{"compound": "BaHfO2F2", "space_group": "#160", "method": "PET-OMAD-S (machine-learned potential)", "cell volume (hexagonal axes, 18 atoms) [Å³]": 257.4}
{"compound": "Lu2WO6", "space_group": "#121", "method": "rev-vdW-DF2+U", "cell volume [Å³]": 246.7, "number of formula units Z": 2}
{"compound": "beta-gallium(II) sulfide", "method": "rev-vdW-DF2", "volume of the conventional unit cell [Å³]": 175.8, "number of atoms in the cell": 8}
{"compound": "RbC", "space_group": "#71", "method": "HSE06", "unit cell volume (8 atoms) [Å³]": 244.9}
{"compound": "ordered Na0.5Li0.5H", "space_group": "#123", "method": "r²SCAN", "unit cell volume (4 atoms) [Å³]": 44.90}
{"compound": "Sc6Ni8Pt8Si7", "space_group": "#225", "method": "r²SCAN", "unit cell volume (116 atoms) [Å³]": 1634}
{"compound": "gadolinium aluminate perovskite", "method": "r²SCAN", "unit cell volume (Z = 4) [Å³]": 207.2}
{"compound": "WHfS3Se", "space_group": "#156", "method": "rVV10", "cell volume V [Å³]": 127.5, "number of formula units Z": 1}